## EuAg7Cd4InSn3Te12S4 in P1
r²SCAN+rVV10 results
cell volume V (Z = 1): 988.8 Å³

## Al8 Cu4 Lu1 in I4/mmm
GGA-PBE results
cell volume V: 396.1 Å³
number of formula units Z: 2